First-principles data

formula, symmetry, method, result
FeB7As8O32, I-4, r²SCAN+U, cell volume V 1143 Å³; number of atoms in the cell 96
Na2Pb2Se3, "C2/m, No. 12", PBEsol, cell volume V (14 atoms) 448.9 Å³
ScAlCO, R-3m, r2SCAN, "cell volume V (hexagonal axes, Z = 6) 278.4 Å³"
Pb3Te4, R-3m, r²SCAN+rVV10, cell volume V (hexagonal axes) 715.3 Å³; number of formula units Z 3
LuSn6W6, "P6/mmm, No. 191", PBEsol, cell volume V 249.2 Å³; number of formula units Z 1; volume per atom 19.17 Å³
Au, -, SevenNet-0 (machine-learned potential), cell volume V (4 atoms) 72.58 Å³
HgTe2Zn, "R3m, No. 160", PET-MAD-S 1.6 (machine-learned potential), cell volume V (hexagonal axes) 382.9 Å³; number of formula units Z 3
Pd3Ti2Zn6Zr, "Imm2, No. 44", WC, cell volume V 351.9 Å³; number of atoms in the cell 24
MnO6Sr2Tc, "I4/m, No. 87", r²SCAN+U, cell volume V 242.0 Å³; number of atoms in the cell 20
Co6GeNi, "P-6m2, No. 187", LDA, cell volume V (8 atoms) 82.43 Å³
TiVH4, P4/mmm, r2SCAN, cell volume V 41.22 Å³; number of atoms in the cell 6; volume per atom 6.870 Å³
HgMg2Se2Te, "Cmc21, No. 36", HSE06, cell volume V 704.2 Å³; number of atoms in the cell 24
F6HgSi, "R-3, No. 148", SevenNet-0 (machine-learned potential), cell volume V (hexagonal axes) 327.8 Å³; number of formula units Z 3; volume per atom 13.66 Å³
GeS5Sc5, "C2/m, No. 12", r²SCAN+rVV10, cell volume V (Z = 2) 431.9 Å³; volume per atom 19.63 Å³
CaK4O12U3, "Im-3m, No. 229", PBE, cell volume V 652.4 Å³; number of atoms in the cell 40
BaMg2O8P2, "P-3, No. 147", MACE-MPA-0+D3(BJ) (machine-learned potential), cell volume V (13 atoms) 201.4 Å³
Gd(NO3)(OH)2, P21, rVV10, cell volume V (Z = 2) 182.5 Å³
O6Ra2SeZn, "Fm-3m, No. 225", AM05+U, cell volume V 527.0 Å³; number of formula units Z 4
β-MgMoO4, -, r2SCAN, cell volume V 639.8 Å³; number of atoms in the cell 48
HgPbTe2, "R3m, No. 160", PET-OMat-S+D3(BJ) (machine-learned potential), "cell volume V (hexagonal axes, Z = 3) 446.9 Å³"
trigonal Te, "P3121, No. 152", PBE+D3(BJ), cell volume V (3 atoms) 96.11 Å³
MgSn2Te4Zn, "Pmm2, No. 25", HSE06, cell volume V 285.3 Å³; number of atoms in the cell 8
SnNb2O5, P21/c, r²SCAN+rVV10, cell volume V 880.6 Å³; number of atoms in the cell 64
Cr5C2Se, P1, r2SCAN, cell volume V (64 atoms) 798.1 Å³; volume per atom 12.47 Å³